| Crystal | Symmetry | System | Theory | Remark | Result |
|---|---|---|---|---|---|
| HgNa2SiS3Te | Cm, monoclinic | - | DFT-HSE06 | - | lowest zone-center optical phonon frequency (negative if imaginary) 37.12 cm^-1 |
| CsRbSe | F-43m | - | PET-MAD-S 1.6 (machine-learned potential) | - | lowest zone-center optical phonon frequency (negative if imaginary) 64.92 cm^-1; orientation-averaged phonon thermal conductivity at room temperature 1.135 W/m-K; Tr(κL)/3 at room temperature with zero isotopic mass variance 1.137 W/m-K |
| TlLiKSb | R3m, rhombohedral | - | DFT-PBEsol | - | lowest zone-center optical phonon frequency (negative if imaginary) 74.96 cm^-1; orientation-averaged phonon thermal conductivity at room temperature 0.592 W/m-K; in-plane (⊥ c) lattice thermal conductivity at room temperature 0.709 W/m-K; c-axis component of the lattice thermal conductivity tensor at room temperature 0.359 W/m-K; Tr(κL)/3 at room temperature with zero isotopic mass variance 0.595 W/m-K |
| ZrGa2ZnN4 | I-4, tetragonal | - | DFT-PBEsol | - | lowest zone-center optical phonon frequency (negative if imaginary) 164.4 cm^-1; mean electronic dielectric constant ε∞ 6.821; long-wavelength index of refraction (isotropic average) 2.612; ne − no -0.046 |
| AlNbTi2C2 | P3m1, trigonal | - | MACE-MPA-0 (machine-learned potential) | - | lowest zone-center optical phonon frequency (negative if imaginary) 60.44 cm^-1 |
| Sc2CSb | P63/mmc, hexagonal | - | DFT-r2SCAN | - | lowest zone-center optical phonon frequency (negative if imaginary) 60.33 cm^-1 |
| K5H4Br | Immm, orthorhombic | same cell size and shape as K5H4Cl | DFT-r2SCAN | - | lowest zone-center optical phonon frequency (negative if imaginary) -29.31 cm^-1; mean electronic dielectric constant ε∞ 2.573; long-wavelength index of refraction (isotropic average) 1.604 |
| Ag2Ca2SeTeF2 | P4mm, tetragonal | same cell size and shape as Sr2Ag2SeTeF2 | PET-MAD-S 1.6 (machine-learned potential) | - | lowest zone-center optical phonon frequency (negative if imaginary) 39.10 cm^-1 |
| Ru4Ti4C3N | I4mm, tetragonal | - | DFT-r2SCAN | - | lowest zone-center optical phonon frequency (negative if imaginary) 89.68 cm^-1 |
| CsHO | Cmc21, orthorhombic | (001) plane strained biaxially by -1.5% | DFT-HSE06 | - | lowest zone-center optical phonon frequency (negative if imaginary) 47.42 cm^-1 |
| CuSrBaAs2 | Cmc21, orthorhombic | applied [001]–[010] shear of +3% | DFT-r2SCAN | doubtful: it relaxed to a cell whose proportions differ from the given one's by over 8% | lowest zone-center optical phonon frequency (negative if imaginary) 43.11 cm^-1 |
| ordered Mg0.6Zn0.4Se | I-4m2, tetragonal | +3% uniaxial deformation along [110] | DFT-PBEsol | - | lowest zone-center optical phonon frequency (negative if imaginary) 46.05 cm^-1; mean electronic dielectric constant ε∞ 5.699; long-wavelength index of refraction (isotropic average) 2.387 |
| InLiSSe | I212121, orthorhombic | - | DFT-PBEsol | - | lowest zone-center optical phonon frequency (negative if imaginary) 70.42 cm^-1; mean electronic dielectric constant ε∞ 5.649; long-wavelength index of refraction (isotropic average) 2.377 |
| BaSeBr | Immm | -4.5% uniaxial strain along [010], other dimensions held | DFT-PBEsol | - | lowest zone-center optical phonon frequency (negative if imaginary) 35.60 cm^-1; mean electronic dielectric constant ε∞ 4.306; long-wavelength index of refraction (isotropic average) 2.075 |
| SnCuAuZr | Pmmm, orthorhombic | - | PET-OMat-S (machine-learned potential) | - | lowest zone-center optical phonon frequency (negative if imaginary) 52.66 cm^-1 |
| B2PAs | P-4m2, tetragonal | (100) plane strained biaxially by +1.5% | GFN1-xTB (tight binding) | - | lowest zone-center optical phonon frequency (negative if imaginary) 219.7 cm^-1 |
| TiNb2Pt4Al | R-3m | - | PET-OMat-S (machine-learned potential) | - | lowest zone-center optical phonon frequency (negative if imaginary) 53.08 cm^-1 |
| Rh5Cu | P4/mmm | at 8 GPa | DFT-r2SCAN | - | lowest zone-center optical phonon frequency (negative if imaginary) 97.43 cm^-1 |
| ZrInCuSe3 | P21/m, monoclinic | - | DFT-PBEsol | - | lowest zone-center optical phonon frequency (negative if imaginary) 38.84 cm^-1 |
| CdPbSrO2ICl | Cm, monoclinic | same cell size and shape as CaPbCdO2ICl | DFT-r2SCAN | - | lowest zone-center optical phonon frequency (negative if imaginary) 52.60 cm^-1; mean electronic dielectric constant ε∞ 4.404; long-wavelength index of refraction (isotropic average) 2.099 |
| PtTi2Si2 | P4/mbm, tetragonal | - | DFT-PBEsol | - | lowest zone-center optical phonon frequency (negative if imaginary) 83.45 cm^-1 |
| LiLaPbSeTe2 | Cmcm, orthorhombic | - | MACE-MPA-0 (machine-learned potential) | - | lowest zone-center optical phonon frequency (negative if imaginary) -26.80 cm^-1 |
| HgAu2Cl3I | P1, triclinic | - | DFT-r2SCAN | - | lowest zone-center optical phonon frequency (negative if imaginary) 25.54 cm^-1; mean electronic dielectric constant ε∞ 4.640; long-wavelength index of refraction (isotropic average) 2.154 |
| Al5PtTaTi | P4/mmm, tetragonal | - | SevenNet-l3i5 (machine-learned potential) | - | lowest zone-center optical phonon frequency (negative if imaginary) -137.5 cm^-1 |